| crystal | symmetry | lab value | method | result |
|---|---|---|---|---|
| VS3O9 | #9 | - | r2SCAN+U | energy above the convex hull 89 meV/atom; mass per unit volume 2.69 g/cc |
| CdSn2S2Br2 | C2/m | - | r2SCAN+rVV10 | energy above the convex hull 26 meV/atom; cohesive energy 3.20 eV/atom; mass per unit volume 4.84 g/cc; heat of formation with spin-orbit effects included -0.713 eV/atom |
| C18H14ClN3O3 | P-1 | - | r2SCAN+rVV10 | energy above the convex hull 249 meV/atom; cohesive energy 5.19 eV/atom; mass per unit volume 1.55 g/cc |
| vanadium dioxide | #1 | VO2 (monoclinic, P21/c): density 4.65 g/cm³ (X-ray density) | r2SCAN+U | energy above the convex hull 33 meV/atom; mass per unit volume 4.52 g/cc |
| CsBCl3 | #58 | - | r2SCAN+rVV10 | energy above the convex hull 14 meV/atom; cohesive energy 3.84 eV/atom; mass per unit volume 3.12 g/cc |
| B8O | #6 | - | r²SCAN | energy above the convex hull 20 meV/atom; cohesive energy 6.38 eV/atom; mass per unit volume 2.57 g/cc |
| Fe5CrP6O24 | #146 | - | r2SCAN+U | energy above the convex hull 38 meV/atom; mass per unit volume 3.52 g/cc |
| SrY2Te4 | Cmcm | - | r2SCAN+rVV10 | energy above the convex hull 13 meV/atom; cohesive energy 4.73 eV/atom; mass per unit volume 5.39 g/cc; heat of formation with spin-orbit effects included -1.767 eV/atom |